Calculated properties

* Ba2InGa3Sn4 (space group P-4m2): r²SCAN bulk modulus 44 GPa
* Zn4SbSe2Br (space group I-42m, No. 121): r2SCANh theoretical band gap 1.8 eV